Calculated properties

In2AlGaTe4 in I-42m
functional: rSCAN
remark: doubtful: it includes the strain energy of another functional's geometry
E_form: -0.41 eV per atom

monoclinic lanthanum aluminum selenide LaAlSe2 in P2_1/m
functional: r2SCAN
E_form: -1.52 eV per atom

AuBSe2 in I-42d
functional: LDA
remark: doubtful: it includes the strain energy of another functional's geometry
E_form: 0.09 eV per atom

trigonal strontium magnesium nitride SrMg2N2 in P-3m1
functional: r2SCAN
E_form: -0.87 eV per atom

Cd4ZnTe5 in R3m
functional: r2SCAN+rVV10
E_form: -0.51 eV per atom

tetragonal hafnium zirconium gold nitride Hf2ZrAuN in P4/mmm
functional: r2SCAN
E_form: -1.03 eV per atom

Ce4O3N in Pm-3m
functional: r2SCAN
E_form: -2.76 eV per atom

trigonal magnesium rhodium fluoride MgRhF6 in P3
functional: r2SCAN
E_form: -2.46 eV per atom

spinel Ni3S4
functional: r2SCAN
E_form: -0.48 eV per atom
experiment: formation enthalpy = -301.2 kJ/mol (298 K)

ZnSnSbAs in I-42d, random alloy
functional: r2SCAN+rVV10
E_form: -0.15 eV per atom

monoclinic lithium lanthanum neptunium sulfide Li3LaNp2S6 in C2/m
functional: r2SCAN
E_form: -1.96 eV per atom

monoclinic SnSb4Te in P2/m
functional: r2SCAN+rVV10
E_form: 0.01 eV per atom

HfCuZn in P-6m2
functional: r2SCAN
E_form: -0.19 eV per atom

L12 Rh3Zr in Pm-3m
functional: r2SCAN
E_form: -0.74 eV per atom

CaCu2Zn2 in I4/mmm
functional: r2SCAN
E_form: -0.16 eV per atom

orthorhombic yttrium tantalum iridium antimonide YTaIr2Sb2 in Pmn2_1
functional: BLYP
remark: doubtful: it includes the strain energy of another functional's geometry
E_form: -0.73 eV per atom

monoclinic lithium cobalt tin oxide Li4CoSnO6 in C2
functional: r2SCAN+U
E_form: -1.89 eV per atom

trigonal Mg32TeSe25S6 in P3m1
functional: r2SCAN
E_form: -1.49 eV per atom

triclinic C10H18Br2N4O2Sn in P-1
functional: rVV10
remark: doubtful: the cell isn't fully relaxed
E_form: -0.32 eV per atom

SrCaInSn in F-43m
functional: r2SCAN
E_form: -0.60 eV per atom

tetragonal iron aluminum oxide FeAlO4 in I4_1md
functional: BEEF-vdW
remark: not the ground state; doubtful: it includes the strain energy of another functional's geometry
E_form: -1.80 eV per atom

BaAu2SiSe2Te2 in C2
functional: PBEsol
E_form: -0.59 eV per atom

triclinic lithium titanium iodide LiTi2I6 in P-1
functional: r2SCAN+U+rVV10
E_form: -1.04 eV per atom

trigonal zirconium titanium niobium nitride ZrTi4NbN6 in P3m1
functional: r2SCAN+SOC
remark: doubtful: it includes the strain energy of another functional's geometry
E_form: -1.79 eV per atom